DFT results

Crystal  Symmetry  Theory  Result
CoAuSe2  R-3m  HSE06 + spin-orbit coupling  intrinsic charge-carrier density (n_i, 300 K) 1.7e+16 cm⁻³; intrinsic charge-carrier density (n_i, 600 K) 1.6e+18 cm⁻³; intrinsic charge-carrier density (n_i, 900 K) 1e+19 cm⁻³
tetragonal SmOI  P4/nmm, No. 129  r2SCAN+rVV10  E(VB) − E(VB−1) 0.00 eV